First-principles data

Within r²SCAN+rVV10, K3S4U (P2/c) is found to have an electron effective mass for density of states calculations of 19 m0, an effective conduction band density of states (300 K) of 2.1e+21 per cm³, an energy of the next same-spin conduction band above the lowest conduction band of 0.08 eV, a valence-band density-of-states effective mass of 26 m0, a VB effective density of states at room temperature of 3.3e+21 per cm³ and an energy offset ΔE to the next same-spin valence band of 0.54 eV.

Within DFT-r2SCAN, Ag3Ge4InSr2 (P-4m2) is found to have a mean imaginary dielectric constant ε₂ due to interband transitions at wavelengths of 800 to 2500 nm of 22.

Within r²SCAN+rVV10, La4RhSSe2 (P2/m) is found to have a second-order elastic constant C44 of 49.6 GPa, a second-order elastic constant C55 of 23.2 GPa, a second-order elastic constant C66 of 35.4 GPa, a second-order elastic constant C15 of 7.2 GPa, a second-order elastic constant C25 of 9.3 GPa and a second-order elastic constant C35 of 5.9 GPa.

Within rigid-ion Morse (force field), O5Sc2Sr2 (P4/mmm) is found to have a lowest zone-center optical phonon frequency (negative if imaginary) of 67.74 cm-1.

Within DFT-r2SCAN, MoNbSi4 (P2) is found to have a second-order elastic constant C11 of 403 GPa, a second-order elastic constant C12 of 102 GPa, a second-order elastic constant C13 of 71.7 GPa, a second-order elastic constant C22 of 461 GPa, a second-order elastic constant C23 of 110 GPa and a second-order elastic constant C33 of 385 GPa.

Within DFT-HSE06, Ag4Ba3La (P4/mmm) is found to have a theoretical band gap of 0.00 eV.

Within r²SCAN + SOC, p-type carriers in tetragonal Br3CsPb is found to have a maximum S²σ/τ at 600 K for abs(S) ≥ 100 μV/K of 4.8 ×10¹⁰ W/(m K² s) and a maximum S²σ/τ at 900 K for abs(S) ≥ 100 μV/K of 10 ×10¹⁰ W/(m K² s).

Within DFT-PBEsol, Cd2S2TeZn (P3m1) is found to have an E_form of -0.50 eV/atom.